Simulation summary

rubidium tantalum tungsten sulfide (RbTaW4S10) [Amm2] by derived from HSE06, and from the study of doping limits (r2SCAN+rVV10, against HSE06's band edges) => energy difference between the n-type and p-type doping limits 0.88 eV
open-framework Si (Si24) by derived from HSE06, and from the study of doping limits (r2SCAN, against HSE06's band edges) => energy difference between the n-type and p-type doping limits 3.30 eV